First-principles data

GGA-PBE predicts that lithium hydride [Fm3̄m, #225] has an ωTO(Γ) of 584 cm-1. In experiments on LiH (Fm-3m), the zone-centre TO phonon is 590 cm⁻¹ (NaCl type, infrared reflectivity oscillator fit).
PBE+D3 predicts that rock-salt calcium sulfide [Fm3̄m, #225] has an ωTO(Γ) of 235 cm-1. As measured, CaS (Fm-3m) has a zone-centre TO phonon of 229 cm⁻¹.
r2SCAN meta-GGA gives strontium hexaferrite (SrFe₁₂O₁₉) (remark: the highest polar mode's) an ωTO(Γ) of 665 cm-1.